Crystal, Space group, Functional, Result
Pt5S4, P21/c, r2SCAN meta-GGA, density of states at the Fermi energy including spin-orbit interaction 0.31 per eV per atom; cohesive energy Ec including the spin-orbit interaction 4.56 eV per atom
LaPtSn2, Immm, r2SCAN meta-GGA, density of states at the Fermi energy including spin-orbit interaction 0.36 per eV per atom
Y4Ir2Pd, R-3m, r2SCAN meta-GGA, density of states at the Fermi energy including spin-orbit interaction 0.50 per eV per atom
TbOsB2, Pnma, r2SCAN meta-GGA, density of states at the Fermi energy including spin-orbit interaction 0.32 per eV per atom
Sc2CuAu3, P4mm, r2SCAN meta-GGA, density of states at the Fermi energy including spin-orbit interaction 0.31 per eV per atom
Mg4Pt2AlSi, P-6m2, r2SCAN meta-GGA, density of states at the Fermi energy including spin-orbit interaction 0.16 per eV per atom; cohesive energy Ec including the spin-orbit interaction 3.89 eV per atom
In5GaBi2, Pbam, r2SCAN+rVV10, density of states at the Fermi energy including spin-orbit interaction 0.48 per eV per atom
GdI, R-3m, r2SCAN+rVV10, density of states at the Fermi energy including spin-orbit interaction 0.19 per eV per atom
CaNi5Sn3, Cmcm, r2SCAN meta-GGA, density of states at the Fermi energy including spin-orbit interaction 0.58 per eV per atom
L12 ErPt3, -, r2SCAN meta-GGA, density of states at the Fermi energy including spin-orbit interaction 0.74 per eV per atom
La6RhIrPt2, R3, r2SCAN meta-GGA, density of states at the Fermi energy including spin-orbit interaction 0.76 per eV per atom; cohesive energy Ec including the spin-orbit interaction 5.33 eV per atom
Nb2W6Mo3, C2/m, r2SCAN meta-GGA, density of states at the Fermi energy including spin-orbit interaction 0.44 per eV per atom
TaMnCoRu, F-43m, r2SCAN meta-GGA, density of states at the Fermi energy including spin-orbit interaction 0.24 per eV per atom; cohesive energy Ec including the spin-orbit interaction 5.69 eV per atom
YbNb(BO3)2, R-3, r2SCAN meta-GGA, density of states at the Fermi energy including spin-orbit interaction 0.59 per eV per atom
Rb2Mn2US6, C2/m, r2SCAN+rVV10, density of states at the Fermi energy including spin-orbit interaction 0.16 per eV per atom
Ca2CuSn3, Pmm2, r2SCAN meta-GGA, density of states at the Fermi energy including spin-orbit interaction 0.29 per eV per atom
Y2AuZn4Al3, P-4m2, r2SCAN meta-GGA, density of states at the Fermi energy including spin-orbit interaction 0.35 per eV per atom
La2CuAu4Ga3, P-4m2, r2SCAN meta-GGA, density of states at the Fermi energy including spin-orbit interaction 0.43 per eV per atom
Mg8Pt2Au, Immm, r2SCAN meta-GGA, density of states at the Fermi energy including spin-orbit interaction 0.32 per eV per atom
AuGa, I4/mcm, r2SCAN meta-GGA, density of states at the Fermi energy including spin-orbit interaction 0.18 per eV per atom
CaCu3Ir4O12, Im-3, r2SCAN meta-GGA, density of states at the Fermi energy including spin-orbit interaction 0.48 per eV per atom; cohesive energy Ec including the spin-orbit interaction 4.77 eV per atom
Sr2Ir3PdAs4, P-4m2, r2SCAN meta-GGA, density of states at the Fermi energy including spin-orbit interaction 0.41 per eV per atom
Ti2IrAl3, P63/mmc, r2SCAN meta-GGA, density of states at the Fermi energy including spin-orbit interaction 0.53 per eV per atom; cohesive energy Ec including the spin-orbit interaction 5.12 eV per atom
Zr2MnIr3, R-3m, r2SCAN meta-GGA, density of states at the Fermi energy including spin-orbit interaction 0.77 per eV per atom; cohesive energy Ec including the spin-orbit interaction 6.40 eV per atom